{"compound": "MnBi₂F₁₂", "space_group": "P1, triclinic", "method": "r2SCAN+U", "vibrational entropy (50 K) [J/(mol K)]": 46, "vibrational entropy (100 K) [J/(mol K)]": 126, "vibrational entropy (200 K) [J/(mol K)]": 274, "vibrational entropy (298 K) [J/(mol K)]": 390, "vibrational entropy (600 K) [J/(mol K)]": 626, "vibrational entropy (1000 K) [J/(mol K)]": 810}
{"compound": "MnZnCu₂Te₄", "space_group": "I4̄2m, tetragonal", "method": "r2SCAN+rVV10", "vibrational entropy (50 K) [J/(mol K)]": 64.0, "vibrational entropy (100 K) [J/(mol K)]": 146.4, "vibrational entropy (200 K) [J/(mol K)]": 263.2, "vibrational entropy (298 K) [J/(mol K)]": 338.4, "vibrational entropy (600 K) [J/(mol K)]": 475.2, "vibrational entropy (1000 K) [J/(mol K)]": 576.8}
{"compound": "ScAgBaSe₃", "space_group": "P2₁/m, monoclinic", "method": "r2SCAN+rVV10", "vibrational entropy (50 K) [J/(mol K)]": 35.4, "vibrational entropy (100 K) [J/(mol K)]": 96.6, "vibrational entropy (200 K) [J/(mol K)]": 184.8, "vibrational entropy (298 K) [J/(mol K)]": 241.2, "vibrational entropy (600 K) [J/(mol K)]": 343.8, "vibrational entropy (1000 K) [J/(mol K)]": 420.0}
{"compound": "VSbP₂O₈", "space_group": "P2₁/m, monoclinic", "method": "r2SCAN+U", "vibrational entropy (50 K) [J/(mol K)]": 14, "vibrational entropy (100 K) [J/(mol K)]": 50, "vibrational entropy (200 K) [J/(mol K)]": 131, "vibrational entropy (298 K) [J/(mol K)]": 200, "vibrational entropy (600 K) [J/(mol K)]": 362, "vibrational entropy (1000 K) [J/(mol K)]": 503}
{"compound": "ZrMnSe₃", "space_group": "P2₁/m, monoclinic", "method": "r2SCAN+rVV10", "vibrational entropy (50 K) [J/(mol K)]": 22.5, "vibrational entropy (100 K) [J/(mol K)]": 68.5, "vibrational entropy (200 K) [J/(mol K)]": 139.5, "vibrational entropy (298 K) [J/(mol K)]": 186.0, "vibrational entropy (600 K) [J/(mol K)]": 271.0, "vibrational entropy (1000 K) [J/(mol K)]": 334.5}
{"compound": "CrNb₄Si₃", "space_group": "I4/mcm, tetragonal", "method": "r2SCAN", "vibrational entropy (50 K) [J/(mol K)]": 7.2, "vibrational entropy (100 K) [J/(mol K)]": 43.2, "vibrational entropy (200 K) [J/(mol K)]": 127.2, "vibrational entropy (298 K) [J/(mol K)]": 193.6, "vibrational entropy (600 K) [J/(mol K)]": 323.2, "vibrational entropy (1000 K) [J/(mol K)]": 423.2}
{"compound": "SmKP₂S₆", "space_group": "P2₁, monoclinic", "method": "r2SCAN", "vibrational entropy (50 K) [J/(mol K)]": 34, "vibrational entropy (100 K) [J/(mol K)]": 99, "vibrational entropy (200 K) [J/(mol K)]": 209, "vibrational entropy (298 K) [J/(mol K)]": 290, "vibrational entropy (600 K) [J/(mol K)]": 450, "vibrational entropy (1000 K) [J/(mol K)]": 574}
{"compound": "6R-PbI2", "space_group": "R-3m", "method": "r2SCAN+rVV10", "vibrational entropy (50 K) [J/(mol K)]": 48.9, "vibrational entropy (100 K) [J/(mol K)]": 92.7, "vibrational entropy (200 K) [J/(mol K)]": 142.5, "vibrational entropy (298 K) [J/(mol K)]": 171.9, "vibrational entropy (600 K) [J/(mol K)]": 223.8, "vibrational entropy (1000 K) [J/(mol K)]": 262.2, "measured": "PbI2 (hexagonal, P-3m1): standard entropy 174.9 J/(mol K) (298 K)"}